We ran PBE+U on O8 P2 Sr1 V2 in R-3, No. 148 and found that its unit cell volume (hexagonal axes) is 476.6 Å³ and its number of formula units Z is 3.
We ran r2SCAN meta-GGA on TiIrBi in F-43m and found that its unit cell volume (Z = 4) is 246.1 Å³.
When Ga1 Pd2 Pt1 in P4/mmm, No. 123 is calculated with HSE06 hybrid DFT, the unit-cell volume is 58.90 Å³, the number of formula units Z is 1 and the volume per atom is 14.72 Å³.
We ran DFT (PBE) on Hf2 Ni1 Si4 Zr1 in Pm, No. 6 and found that its cell volume V (8 atoms) is 133.1 Å³.
We ran GAM on Ge1 N4 Si1 Zn2 in I-4, No. 82 and found that its unit cell volume is 180.5 Å³ and its number of formula units Z is 2.
We ran r2SCAN meta-GGA on Cs2 Ge1 Se3 in C2/m, No. 12 and found that its cell volume V is 930.2 Å³ and its number of formula units Z is 4.
When Ge1 Hf1 in I4_1/amd, No. 141 is calculated with r2SCAN meta-GGA, the unit cell volume (Z = 8) is 290.2 Å³.
We ran r2SCAN meta-GGA on C1 Ti1 V1 in Cm, No. 8 and found that its unit-cell volume is 213.3 Å³ and its number of atoms in the cell is 18.
We ran PET-OMat-S (machine-learned potential) on RuPt2 in Immm and found that its cell volume (Z = 2) is 89.65 Å³.
When As2 Hg1 in P-3m1, No. 164 is calculated with r²SCAN+rVV10, the volume of the unit cell is 80.64 Å³, the number of atoms in the cell is 3 and the volume per atom is 26.88 Å³.
When C3O6N8 in P21212 is calculated with r²SCAN+rVV10, the unit-cell volume (Z = 4) is 805.1 Å³.
We ran DFT-LDA on Hf1 N3 Ta2 in P-6, No. 174 and found that its unit cell volume (Z = 1) is 68.43 Å³.
We ran r2SCAN meta-GGA on Cu3PS4 in Pmn21 and found that its unit cell volume (Z = 2) is 273.9 Å³.
When Hf3 Si2 in P4/mbm, No. 127 is calculated with MACE-MPA-0 (machine-learned potential), the unit cell volume is 178.8 Å³ and the number of formula units Z is 2.
We ran r²SCAN+rVV10 on ordered HfS0.2Se0.8Te in P3m1, No. 156 and found that its conventional cell volume is 413.8 Å³ and its number of atoms in the cell is 15.
We ran r2SCAN meta-GGA on Mo1 Ru2 V3 in P-3m1, No. 164 and found that its unit cell volume (6 atoms) is 81.60 Å³.
When As1 Bi1 In2 in I-42d, No. 122 is calculated with rev-vdW-DF2, the cell volume (Z = 4) is 540.9 Å³.
We ran r2SCAN meta-GGA on V1 Zn1 Zr1 in R3m, No. 160 and found that its cell volume (hexagonal axes, 36 atoms) is 607.7 Å³.
When Hg3 Mg8 Nb1 Te12 in P1, No. 1 is calculated with r²SCAN+rVV10, the volume of the unit cell (24 atoms) is 810.0 Å³.
We ran r²SCAN+rVV10 on C1 Cu1 Na1 O3 in Pnma, No. 62 and found that its volume of the unit cell is 272.4 Å³ and its number of formula units Z is 4.
When Mo1 W1 in Cmmm, No. 65 is calculated with PET-MAD-S 1.6 (machine-learned potential), the unit cell volume is 63.44 Å³ and the number of formula units Z is 2.
When Cl2 I4 Rb2 Th1 in C2/m, No. 12 is calculated with r²SCAN+rVV10, the cell volume is 724.3 Å³ and the number of atoms in the cell is 18.
We ran LAK on manganese monotelluride in I-4m2, No. 119 and found that its cell volume is 133.1 Å³, its number of atoms in the cell is 4 and its volume per atom is 33.28 Å³.
When Mn1 Pt1 Sr1 in Imma, No. 74 is calculated with DFT (PBEsol) (remark: not the ground state), the cell volume (Z = 4) is 235.5 Å³.
We ran DFT-LDA on CsLuFeO3 in Imm2 and found that its cell volume V is 170.7 Å³ and its number of formula units Z is 2.
When Al6 Ir1 La1 in P4/mmm, No. 123 is calculated with LAK, the unit cell volume (8 atoms) is 156.4 Å³ and the volume per atom is 19.55 Å³.
When Ag8 Cu1 in P-1, No. 2 is calculated with DFT (PBEsol), the unit-cell volume is 145.0 Å³ and the number of formula units Z is 1.
We ran DFT (PBEsol) on pyrite-type magnesium difluoride and found that its unit cell volume is 120.6 Å³ and its number of atoms in the cell is 12.
We ran DFT (PBEsol) on As1 In2 Na2 P1 in P-1, No. 2 and found that its volume of the conventional unit cell is 307.9 Å³, its number of formula units Z is 2 and its volume per atom is 25.66 Å³.
When InGa2AlP4 in P-4m2 is calculated with TM, the unit-cell volume (8 atoms) is 170.9 Å³.
When Heusler TiCu2Al is calculated with DFT-LDA, the volume of the conventional unit cell is 204.1 Å³ and the number of formula units Z is 4.
We ran DFT-LDA on AlBN2 in P-4m2 and found that its cell volume is 31.59 Å³ and its number of atoms in the cell is 4.